Simulation summary

At the r2SCAN+rVV10 level, monoclinic IrBa$_{8}$F$_{2}$ (C2/m, No. 12) shows a d ln M/d ln V of -0.48 and a B of 11.6 GPa.
At the r2SCAN meta-GGA level, cubic FeMnVTi (F-43m, No. 216) shows a K$_{0}$ of 88 GPa.
At the r2SCAN meta-GGA level, cubic Mn$_{2}$NbTi (Fm-3m, No. 225) shows an orbital-resolved DOS at E$_{F}$ for Ti 3d (eV⁻¹ per Ti atom) of 0.25, an orbital-resolved DOS at E$_{F}$ for Nb 4d (eV⁻¹ per Nb atom) of 0.23 and an orbital-resolved DOS at E$_{F}$ for Mn 3d (eV⁻¹ per Mn atom) of 0.53.
At the r2SCAN meta-GGA level, Ca3Cu2Zn9 (Immm) shows a DOS at the Fermi level of 0.37 per eV per atom.
According to r2SCAN with HSE06 band edges, C on P's site in MgGeP2 (I-42d) has a (0/-1) thermodynamic transition level above the valence band edge of 0.36 eV and a (0/-1) thermodynamic transition level below the conduction band edge of 1.75 eV.
According to HSE06 + spin-orbit coupling, MoTe4Br (P-1) has a Seebeck coefficient S of the undoped material at 600 K of -479 uV/K and a Seebeck coefficient S of the undoped material at 900 K of -344 uV/K.
According to r2SCAN+rVV10, P42/mnm TiO2(100) on Imm2 SrSi6N8(100) has a work of separation per unit area of 3.30 J m-2, a shortest interfacial contact distance of 1.65 Å and a potential step due to the interface dipole of -0.791 eV.
At the HSE06 hybrid DFT level, Ca2RhZn3 (P63/mmc) shows a density of electronic states g(E) within roughly 0.4 eV on either side of the Fermi level of 0.426 states/eV per atom.
At the r2SCAN meta-GGA level, orthorhombic Zn$_{2}$Rh$_{3}$Ni (Cmmm, No. 65) shows an average Bader volume of Ni of 10.3 Å^3, an average Bader volume of Rh of 15.7 Å^3 and an average Bader volume of Zn of 10.4 Å^3.
According to r2SCAN meta-GGA, ZrTi3Sb2P2 (P3m1) has a ρλ along the worst axis of 50.7 ×10⁻¹⁶ Ω m².
At the r2SCAN meta-GGA level, the (112) surface plane of Ga2 Pd1 Pr1 (Cmcm, No. 63) shows an E$_{surf}$ of 1.12 J m-2.
At the r2SCAN with hybrid band edges level, a-BaSiO$_{3}$ on a gallium nitride substrate (remark: a learned potential made the glass) shows a hole tunneling barrier of 1.332 eV.
At the r2SCAN meta-GGA level, a Mn atom occupying a vanadium lattice site (site 3 of 3) in trigonal WVN$_{2}$ (P3m1, No. 156) (1 out of 12) shows a substitutional energy of 1.70 eV.
According to WC, Mg6S5Te (R3) has a formation energy from the elements of -1.35 eV per atom.
According to r2SCAN+rVV10, monoclinic SnAgP$_{2}$Se$_{6}$ (C2, No. 5) has an unscreened plasma frequency of 1.73 eV, an RMS Fermi velocity of 2.71 ×10⁵ m/s, a figure of merit ρ$_{0λ}$ of 47.2 ×10⁻¹⁶ Ω m², a lowest plasma frequency ω$_{p}$ of 1.26 eV, a maximum plasma energy ħω_p of 1.97 eV and a ρ × λ (best axis) of 38.6 ×10⁻¹⁶ Ω m².
According to r2SCAN+U, columbite Nb$_{2}$CoO$_{6}$ (absolute temperature 300 K) has an a-axis phonon thermal conductivity κ$_{ph}$ of 4.8 W m⁻¹ K⁻¹, a κ$_{ph}$ ∥ b of 4.9 W m⁻¹ K⁻¹ and a c-axis lattice thermal conductivity of 6.9 W m⁻¹ K⁻¹.
According to PET-OMAD-S (machine-learned potential), Tl2Se (P-3m1) has a K$_{0}$ of 20 GPa.
At the r2SCAN+U level, rhombohedral PuUCl$_{6}$ (R-3, No. 148) shows an energy above hull (E$_{hull}$) of 75 meV per atom and a ρ$_{calc}$ of 4.59 g/cm3.
At the r2SCAN meta-GGA level, orthorhombic Au$_{2}$Ag (Immm, No. 71) shows an elastic stiffness C44 of 37.1 GPa, an elastic stiffness C55 of 14.1 GPa and an elastic stiffness C66 of 35.0 GPa.
At the DFT-LDA level, orthorhombic Ga$_{3}$AlAsBi$_{3}$ (Pmm2, No. 25) shows a density of electronic states g(E) within roughly 0.2 eV on either side of the Fermi level of 0.048 states/eV per atom.
According to r2SCAN meta-GGA, Ti5NbC3 (C2/m) has a ρ$_{calc}$ of 5.10 g/cm3, an energy above the lowest-energy combination of other phases of 42 meV per atom, a cohesive energy per atom of 6.57 eV per atom and a N(E$_{F}$) of 0.56 per eV per atom.
According to r2SCAN and r2SCAN+rVV10, Cs2Tb6N2Te7 (C2/m) has a static dielectric constant κ of 15.0.
At the r2SCAN+U level, monoclinic CrMnTeO$_{6}$ (C2/c, No. 15) shows a conduction-band density-of-states effective mass of 2.0 m_0, an effective conduction band density of states (300 K) of 7.3e+19 cm^-3, a CB1–CB2 separation within the CBM spin channel of 0.39 eV, an E$_{CBM}$(opposite spin) − E$_{CBM}$ of 2.09 eV, a hole effective mass of 4.3 m_0 and a density-of-states mass m$_{d}$* for holes of 5.4 m_0.
According to r2SCAN meta-GGA, a Hf atom occupying a Sc lattice site (next to 4 Ag, 3 Ga and 1 Zn) in rhombohedral GaZnAg$_{2}$Sc$_{4}$ (R-3m, No. 166) (1 out of 16) has an a of 4.772 Å, a lattice parameter c of 23.51 Å, an average bond length at the dopant site (8 nearest neighbors) of 2.923 Å and a change in average atomic volume of -0.225 %.